First-principles data

compound  symmetry  method  remark  result
KAlSiO4  P31c  GW (G0W0 from r2SCAN)  -  calculated band gap 8.03 eV
TiCuAl2  P4/mmm, no. 123  MACE-MPA-0 (machine-learned potential)  doubtful: it relaxed to a cell whose proportions differ from the given one's by over 8%  energy of formation -0.34 eV per atom
YSi3  I4/mmm, no. 139  HSE06  -  calculated band gap 0.00 eV
YPd2Zn9  I41/amd, no. 141  r2SCAN  -  field gradient Vzz (Y) -0.23 ×10²¹ V/m²; field gradient's asymmetry (Y) 0.00; field gradient Vzz (Pd) -3.22 ×10²¹ V/m²; field gradient's asymmetry (Pd) 0.71; quadrupole coupling size (Pd) 51.3 MHz; highest NQR line (Pd) 14.3 MHz